Computed values

r²SCAN and HSE06 predicts that Gd5Lu3O12 (I212121) has an elastic constant (C11) of 218 GPa, an elastic constant (C12) of 112 GPa, an elastic constant (C13) of 112 GPa, an elastic constant (C22) of 220 GPa, an elastic constant (C23) of 113 GPa and an elastic constant (C33) of 222 GPa.
r²SCAN with HSE06 band edges predicts that Fe replacing Dy in hexagonal Dy2O3 (remark: 4f levels left out) has a transition level above valence band (+3/+2) of 0.20 eV, a transition level below conduction band (+3/+2) of 5.55 eV, a transition level above valence band (+2/+1) of 0.39 eV, a transition level below conduction band (+2/+1) of 5.36 eV, a transition level above valence band (+1/0) of 1.04 eV and a transition level below conduction band (+1/0) of 4.71 eV.
r²SCAN+rVV10 gives Sb2S3 (#14) a layer electron affinity of 3.55 eV, a layer thickness between outermost nuclei of 2.64 Å, a layer spacing in the crystal of 4.91 Å and a shortest contact between layers of 3.30 Å.
r2SCAN predicts that LaPd2Sb2 (#129) has an absorption of a small sphere in water (400 to 700 nm) of 18 μm²/μm³ and an absorption of a small sphere in water (700 to 1350 nm) of 7.9 μm²/μm³.
r2SCAN gives CrMnRhSi (#216) a states at the Fermi level per eV per atom of its element (Cr 3d) of 0.96, a states at the Fermi level per eV per atom of its element (Mn 3d) of 0.047, a states at the Fermi level per eV per atom of its element (Rh 4d) of 0.34 and a states at the Fermi level per eV per atom of its element (Si 3p) of 0.094.
vdW-DF-cx gives Ce3Pd3Bi4 (#220) a spin moment of Ce of 0.00 μB.
r2SCAN gives Ti8CN2 (C2/m) a density of 4.68 g/cm³, an energy above competing phases of 86 meV/atom, a cohesive energy of 5.89 eV/atom and a states at Fermi level of 0.40 per eV per atom.
r2SCAN predicts that CePtZn (#62) has a formation energy of -0.9 eV/atom.
r2SCAN predicts that YScO2(O2) (#8) has a largest Pockels coefficient of 3.07 pm/V, a largest n3r of 24.5 pm/V and a largest n3r over the permittivity along the field of 1.92 pm/V.
SevenNet-l3i5 (machine-learned potential) predicts that HgGa2S2Se2 (P1) has a bulk modulus of 32 GPa.
r2SCAN predicts that Zr2Fe3Ge (#194) has a highest phonon frequency of 311 cm-1, a mean phonon frequency of 192 cm-1, a Debye temperature of the mean phonon frequency of 367 K, a widest phonon gap of 0 cm-1, a zero point energy of 35.6 meV/atom and an isochoric specific heat at 298 K of 0.328 J/(g K).
PBEsol predicts that GaNbO4 (#12) (+4.5% (010) biaxial strain) has a lowest optical phonon at the zone centre (negative if imaginary) of 101.8 cm⁻¹.
r2SCAN gives Mn2ZnC (R3m) a mean Bader charge (Mn) of 0.79 e, a mean Bader charge (Zn) of -0.21 e and a mean Bader charge (C) of -1.38 e.
r2SCAN gives HfMoGa (#74) a plasma frequency of 4.29 eV, a rms Fermi velocity of 4.48 ×10⁵ m/s, a resistivity times mean free path of 12.7 ×10⁻¹⁶ Ω m², a lowest plasma frequency of 4.20 eV, a highest plasma frequency of 4.42 eV and a resistivity times mean free path along best axis of 12.1 ×10⁻¹⁶ Ω m².
r2SCAN gives PdPt2Ga2 (#12) a unscreened plasma energy of free electrons of 6.52 eV, a least unscreened plasma energy over polarisations of 5.20 eV, a lowest plasmon of 17.35 eV, a plasmonic quality −ε1/ε2 at 633 nm of 0.46, a sunlight absorbed by an opaque piece of 35 % and a daylight through a 10 nm film of 30 %.
MACE-MPA-0 (machine-learned potential) predicts that Ba2PtCuSb2 (#187) has a shear modulus (Hill average) of 26.00 GPa, a Young's modulus (Hill average) of 66.32 GPa, an elastic constant C11 of 103.8 GPa, an elastic constant C12 of 52.49 GPa, an elastic constant C13 of 24.56 GPa and an elastic constant C33 of 60.41 GPa.
r2SCAN predicts that CrPt8Zn2 (#12) has a largest spin moment within a sphere of 3.16 μB.
PBEsol gives Zn2La3YO8 (#38) a volume of 13 Å³/atom.
r2SCAN gives kotoite (Mg3(BO3)2) (at T = 600 K) a lattice thermal conductivity (a) of 6.6 W/(m K), a lattice thermal conductivity (b) of 6.1 W/(m K) and a lattice thermal conductivity (c) of 5.1 W/(m K).
SOGGA11 gives Pb2Zn4SSe5 (#156) a volume of 28 Å³/atom.
r2SCAN gives Zr4SiC2 (#194) a computed band gap of 0.0 eV.
r2SCAN predicts that TaWMo (I4mm) has a formation energy of -0.2 eV/atom.
r2SCAN predicts that Pd6PtIn2 (#69) has an electrons per atom (filled shells, In 5p) of 2.0 and a band centre from the Fermi level (filled shells, In 5p) of -3.97 eV.
SevenNet-l3i5+D3(BJ) (machine-learned potential) predicts that C2H2Cl4 (P21/c) (at 2 GPa) has a volume of 15 Å³/atom.